{"formula": "Bi", "sg": "Im-3m", "xc": "SCAN", "unit cell volume (2 atoms) [Å³]": 60.52}
{"formula": "GeSiTe3", "sg": "P21/c", "xc": "r2SCAN+D4", "unit cell volume [Å³]": 668.8, "number of formula units Z": 4}